Simulation summary

r²SCAN+rVV10 shifted to the HSE06 gap gives monoclinic C$_8$H$_6$ClNO in P2$_1$/c, no. 14 a direct optical absorption onset E$_{onset}$ at 1 μm⁻¹ of 4.19 eV, a calculated energy difference ΔE (absorption onset minus band gap) of 0.00 eV, a direct optical absorption onset E$_{onset}$ at 10 μm⁻¹ of 4.60 eV, a direct optical absorption coefficient α at λ = 589 nm of 0.00 per μm and a theoretical maximum power conversion efficiency of a 0.5 μm thick solar cell from direct absorption of 0.0 %.
DFT (r2SCAN) predicts that K3NaCr2O8 in C2/c has a K 3p orbital occupancy per atom of 6.0, a centroid of the occupied K 3p PDOS (E$_{VBM}$ = 0) of -11.00 eV, a Cr 3d orbital occupancy per atom of 3.9, a centroid of the occupied Cr 3d PDOS (E$_{VBM}$ = 0) of -3.29 eV, an O 2p orbital occupancy per atom of 4.8 and a centroid of the occupied O 2p PDOS (E$_{VBM}$ = 0) of -1.67 eV.